DFT results

r2SCAN meta-GGA run on YbPdPb (P-62m), (11-21) surface plane, terminated by a half-occupied layer of Pd, with Pb beneath finished: work function = 3.87 eV
HISS run on Zr2PtGe2 (P4/mbm), (100) surface, 9.8 Å film finished: work function = 3.48 eV
r2SCAN meta-GGA run on Zr2Ni2Au (P4/mbm), (101) surface plane, 10.4 Å film finished: work function = 3.47 eV
r2SCAN meta-GGA run on Ag4CuIn (Amm2), (010) surface plane, 5.9 Å film (remark: doubtful) finished: work function = 4.22 eV
DFT (PBEsol) run on RbY4Ge5 (Cmcm), (010) surface plane finished: work function = 1.69 eV
r2SCAN meta-GGA run on NdZrCrB6 (Pbam), (041) surface plane finished: work function = 3.83 eV
GAM run on NbS2, point defect P_S in a sheet, 1 in 24 (remark: doubtful) finished: work function = 5.37 eV
HSE06 hybrid DFT run on Fe2Si (P-3m1), (11-20) surface, 3.9 Å film (remark: doubtful) finished: work function = 4.49 eV
optB88-vdW run on Ta2W (P-3m1), (11-20) surface, 9.1 Å film finished: work function = 4.92 eV
r2SCAN meta-GGA run on Dy5S7 (C2/m), (101) surface plane, S-terminated, with S, S and Dy beneath finished: work function = 3.87 eV
r2SCAN meta-GGA run on CaYPt4Si4 (P4mm), (001) surface plane, Ca-terminated, with Pt beneath finished: work function = 2.31 eV
r2SCAN meta-GGA run on MnFeGe (Pmmn), (010) surface plane, 3.8 Å film finished: work function = 4.60 eV
r2SCAN meta-GGA run on Ba2In3Sn (Cm), (100) surface plane, terminated by a half-occupied layer of Ba, with Ba and In beneath finished: work function = 2.08 eV
DFT (PBEsol) run on Ba4SnP (P4/mmm), (101) surface plane, 9.1 Å film finished: work function = 1.77 eV
r2SCAN meta-GGA run on CoGe2 (I4/mcm), (101) surface plane finished: work function = 4.62 eV
r2SCAN meta-GGA run on La2PdCu (Amm2), (001) surface plane, La-terminated, with Cu beneath finished: work function = 2.52 eV
GAM run on RuCo2PtAl4, (11-20)-oriented slab, about 8 Å thick ({110} on the underlying cubic axes), with Ga for the outermost Al finished: work function = 4.64 eV
r2SCAN meta-GGA run on Zr5Sn3B (P63/mcm), (10-10) surface, ending in Sn over Zr finished: work function = 4.33 eV
r2SCAN meta-GGA run on Sc5SeS5 (C2/m), (20-1) surface, ending in Sc3SeS2 over Sc2S3 finished: work function = 2.99 eV
r2SCAN meta-GGA run on Ir2Zn2B (Cmcm), (001) surface, ending in Ir2ZnB over Zn finished: work function = 4.84 eV
r2SCAN meta-GGA run on Mg8Pd2Zn (C2/m), (100) surface, ending in half a plane of Mg over Zn finished: work function = 3.80 eV
r2SCAN meta-GGA run on Fe3Co (P4/mmm), (100) surface plane, FeCo-terminated, with 2 Fe beneath finished: work function = 4.85 eV
r2SCAN meta-GGA run on FePd4 (I4/m), (310) surface plane finished: work function = 4.74 eV
r2SCAN meta-GGA run on Ti3As (P42/n), (001) surface plane, terminated by As (out of TiAs), with Ti (out of TiAs) and Ti beneath finished: work function = 3.94 eV